Calculated properties

Compound, Theory, ρ0λ [10⁻¹⁶ Ω m²], Minimum ρλ over the transport axes [10⁻¹⁶ Ω m²], "Resistivity × electron MFP, worst axis [10⁻¹⁶ Ω m²]", Majority-minus-minority spin polarisation of the current [%]
hexagonal iron monogermanide, DFT (r2SCAN), 19.3, 16.2, 31.6, 0.00